CsNaAg2Se2 (space group #164) by PBEsol (remark: without LO-TO splitting) -> maximum zone-center phonon frequency (no LO-TO splitting) 170 1/cm
Pt2SnSe6 (space group #12) by HSE06 -> calculated band gap Eg 1.0 eV
cubic K2SiF6(110) on top of orthorhombic perovskite YScO3(001) by r²SCAN+rVV10 -> ideal work of separation 0.694 J/m², minimum interfacial distance 2.34 Å, dipole potential step across the interface -1.33 eV
CdSnSbAs (space group #160) by HSE06 -> calculated electronic band gap Eg with SOC included 0.00 eV